Calculations on SnMoO4 (Cmmm) with GGA-PBE yield a unit cell volume of 146.7 Å³ and a number of formula units Z of 2.

Calculations on hexagonal MoC (P6_3/mmc) with GGA-PBEsol yield a unit cell volume of 41.08 Å³ and a number of formula units Z of 2.

Calculations on orthorhombic BaBiSe3 (Imma) with GGA-PBEsol yield a unit cell volume (Z = 4) of 618.7 Å³.

Calculations on MoPtPd (Imm2) with EAM (force field) yield a unit cell volume (6 atoms) of 92.83 Å³.

With rVV10, we obtain for trigonal Zr3SSe5 (P3m1) a unit cell volume of 229.8 Å³, a number of formula units Z of 1 and a volume per atom of 25.54 Å³.

With HSE06, we obtain for monoclinic Cu2InSe2S (Cc) a unit cell volume (24 atoms) of 530.9 Å³.

Calculations on cubic ZrCu2Zn (Fm-3m) with r2SCAN+rVV10 yield a unit cell volume (Z = 4) of 231.0 Å³.

With GGA-PBE, we obtain for monoclinic Cs2PdI2F4 (C2/m) (remark: doubtful: the cell may not be fully relaxed) a unit cell volume of 576.6 Å³ and a number of atoms in the cell of 18.

With HSE06, we obtain for trigonal Mg3ZrSn4I18 (P3) a unit cell volume (26 atoms) of 1128 Å³ and a volume per atom of 43.40 Å³.

With rSCAN, we obtain for cubic KSrP (F-43m) a unit cell volume of 405.2 Å³ and a number of atoms in the cell of 12.

Calculations on tetragonal CaSrZr2O6 (P4/mmm) with SevenNet-0 (machine-learned potential) yield a unit cell volume of 146.1 Å³ and a number of atoms in the cell of 10.

With r²SCAN, we obtain for LiAl2NbO6 (R3) a unit cell volume (hexagonal axes) of 284.4 Å³ and a number of formula units Z of 3.

With rSCAN, we obtain for zinc blende Si0.5Ge0.5 (F-43m) a unit cell volume (8 atoms) of 171.2 Å³.

With r²SCAN, we obtain for monoclinic Li2CrTiSe4 (P2/m) a unit cell volume (Z = 1) of 151.5 Å³ and a volume per atom of 18.94 Å³.

Calculations on BiZr2O2 (I4/mmm) with r2SCAN+rVV10 yield a unit cell volume of 161.3 Å³ and a number of atoms in the cell of 10.

Calculations on V6GaAs (F4132) with r2SCAN+rVV10 yield a unit cell volume (64 atoms) of 842.9 Å³.